According to r2SCAN, Sn2SeTe (R-3m) has a volume of the conventional unit cell (hexagonal axes) of 356.1 Å³, a number of formula units Z of 3 and a volume per atom of 29.67 Å³.